* tetragonal Ag1 Ir1 Ti4 [P4/mmm]: r²SCAN+D3(BJ)-ATM+SOC volume 16.1 Å³/atom
* PtSSe on WSeTe: HSE06 with r²SCAN's spin-orbit shift computed lower sheet's gap 1.493 eV, computed upper sheet's gap 2.111 eV